Calculated properties

Q: What does r2SCAN give for Ba3Bi2O9Pu (P-3m1)?
A: The unit cell volume is 259.8 Å³ and the number of atoms in the cell is 15.